DFT results

HoCoGa5 (space group P4/mmm) | r2SCAN | distance between the nearest cobalt and gallium atoms: 2.44 angstrom | distance between the nearest holmium and gallium atoms: 2.95 angstrom
Ta4VMo3 (space group Pmmm) | r2SCAN | distance between the nearest tantalum and molybdenum atoms: 2.75 angstrom | distance between the nearest tantalum and vanadium atoms: 2.78 angstrom
Y3Mg4Au4 (space group Immm) | r2SCAN | distance between the nearest magnesium and gold atoms: 2.71 angstrom | distance between the nearest yttrium and gold atoms: 3.01 angstrom
ordered SrPd2Sb1.5As0.5 (space group P-4m2) | r2SCAN | distance between the nearest palladium and arsenic atoms: 2.64 angstrom | distance between the nearest palladium and antimony atoms: 2.64 angstrom | distance between the nearest strontium and antimony atoms: 3.50 angstrom
Cd3F4 (space group Cmmm) | r2SCAN | distance between the nearest cadmium and fluorine atoms: 2.32 angstrom
C12H14Br2N2O4Zn (space group P-1) | r²SCAN+rVV10 | distance between the nearest hydrogen and carbon atoms: 1.08 angstrom | distance between the nearest carbon and oxygen atoms: 1.33 angstrom | distance between the nearest nitrogen and oxygen atoms: 1.34 angstrom | distance between the nearest zinc and oxygen atoms: 1.98 angstrom | distance between the nearest zinc and bromine atoms: 2.34 angstrom
MgRhF6 (space group C2/m) | r²SCAN+rVV10 | distance between the nearest rhodium and fluorine atoms: 1.89 angstrom | distance between the nearest magnesium and fluorine atoms: 1.97 angstrom
Rb2Mo(IO3)6 (space group R-3) | r2SCAN | distance between the nearest iodine and oxygen atoms: 1.80 angstrom | distance between the nearest molybdenum and oxygen atoms: 2.01 angstrom | distance between the nearest rubidium and oxygen atoms: 2.93 angstrom
CaPd (space group Pnma) | r2SCAN | first-neighbor distance r(Pd–Pd): 2.75 angstrom | distance between the nearest calcium and palladium atoms: 3.02 angstrom
Sc2Pd5Ag (space group Pbam) | r2SCAN | distance between the nearest scandium and palladium atoms: 2.75 angstrom | distance between the nearest palladium and silver atoms: 2.78 angstrom
InTaF6 (space group Fm-3m) | r2SCAN | distance between the nearest tantalum and fluorine atoms: 1.91 angstrom | distance between the nearest indium and fluorine atoms: 2.78 angstrom
La2AuGa3Al4 (space group P-4m2) | r2SCAN | distance between the nearest gallium and aluminum atoms: 2.53 angstrom | distance between the nearest gold and aluminum atoms: 2.58 angstrom | distance between the nearest lanthanum and gallium atoms: 3.33 angstrom